Simulation summary

With hybrid DFT (HSE06), we obtain for orthorhombic CsCuBrCl (space group Cmcm, orthorhombic) a theoretical band gap of 3.37 eV.

With DFT (r2SCAN), we obtain for monoclinic Ba2Si(BF4)2F6(001) surface (space group C2/m, monoclinic) a surface ionization potential of 10.76 eV.

Calculations on Pm-3m LaB6(111) on Pnma ZrPtGe(101) with r2SCAN+rVV10 yield an ideal work of separation of 2.26 J/m², a closest atomic contact across the interface of 2.11 angstrom and a contact potential difference (CPD) of -0.696 eV.

With r2SCAN+rVV10, we obtain for melt-quenched amorphous Si0.68B0.26Mg0.06Ox (remark: a learned potential made the glass) a mass density (ρ) of 2.237 g/cm3, an E-modulus of 58.9 GPa, a mean coordination of the cations of 3.79, a mean bond length of 1.598 angstrom and a formation energy relative to the pure elements of -2.85 eV/atom.

Calculations on a GaS/ZrNCl heterobilayer with r2SCAN+rVV10 with HSE06 band edges (remark: this method failed a lab check: barrier for holes) yield a valence band offset Ev(bottom layer) − Ev(top layer) of -0.605 eV.

With r2SCAN+rVV10, we obtain for a hexagonal NbN(10-10)/orthorhombic GeAsSe(001) stack (remark: this method failed a lab check: work of separation) an ideal work of separation of 0.322 J/m².

With DFT (r2SCAN), we obtain for triclinic Sc(AsF6)F2 (space group P-1, triclinic) a volume of 13.9 Å3/atom.

Calculations on Rb2Li4PSb (space group Pmm2) with WC yield a reciprocal of the direction-averaged inverse hole effective mass of 0.351 mₑ.

Calculations on a cubic ErAs(100)/tetragonal Gd2BiO2(001) stack with r2SCAN+rVV10 yield an ideal work of separation of 1.50 J/m², a closest atomic contact across the interface of 2.90 angstrom and a contact potential difference (CPD) of 0.0932 eV.

Calculations on trigonal Cm2O3 (space group P-3m1, trigonal) with DFT (r2SCAN) yield a closest curium–oxygen separation of 2.29 angstrom.

With DFT (r2SCAN), we obtain for rhombohedral Ca2Pt3Sb (space group R-3m, rhombohedral) an average QTAIM charge of Ca of 1.40 e, an average QTAIM charge of Pt of -0.99 e and an average QTAIM charge of Sb of 0.17 e.

Calculations on hexagonal Mn3N (space group P6_322, hexagonal) with DFT (r2SCAN) yield a maximum atomic magnetic moment μ_max of 3.11 μ_B, a volume magnetization μ0M of 0.00 T, a Fermi-level spin polarization magnitude of 0.00 % and an energy of the lowest non-ferromagnetic order relative to the ferromagnetic state of -100 meV per magnetic atom.

With DFT (r2SCAN), we obtain for RuP3O9 (space group P-1) a K/μ of 0.83, a longitudinal acoustic velocity of 4.68 km s⁻¹, a shear wave velocity of 3.19 km s⁻¹, a Debye velocity of 3.48 km s⁻¹, a Debye characteristic temperature of 429 K and a theoretical minimum κL of 1.1 W/mK.

Calculations on a complex of antisite zinc on the gallium sublattice and a gallium vacancy defect (Zn_Ga–Vac_Ga) in monoclinic InGaZnO4 (space group P2/m, monoclinic) (chemically ordered alloy) with hybrid DFT (HSE06) (remark: Zn_Ga–v_Ga(-4) may not be converged; v_Ga can rearrange into a lower defect) yield an association energy for (Zn_Ga–Vac_Ga)′′′′ from Zn_Ga′ + Vac_Ga′′′ (isolated defects minus complex) of -1.22 eV.

Calculations on orthorhombic ZrFeNi (space group Imma, orthorhombic) with DFT (r2SCAN) yield a Zr-site Vzz of 0.89 ×10²¹ V/m², a ηQ(Zr) of 0.87, a modulus of the zirconium nuclear quadrupole coupling e²Qq/h of 3.78 MHz, a Zr NQR frequency ν_NQR (highest line) of 1.02 MHz, a Fe-site Vzz of -4.67 ×10²¹ V/m² and a ηQ(Fe) of 0.29.

With DFT-LDA, we obtain for CdI2-type SiS2 (space group P-3m1, trigonal) (at a pressure of 2 GPa) an electron effective mass of 0.33 mₑ.